Calculated properties

PBEsol gives a neutral hafnium interstitial (Hf$_{\mathrm{i}}$) in MnHfF$_6$ (space group Fm$\bar{3}$m, no. 225) (relative to the pure elements, supercell of 32 atoms) a ΔE$_f$ of 7.7 eV.
PBEsol predicts that a neutral cadmium vacancy (VCd) (site 4 of 6) in Cd$_6$HgS$_6$Se (space group R3m, no. 160) (relative to the pure elements, supercell of 42 atoms) has a ΔE$_f$ of 4.0 eV.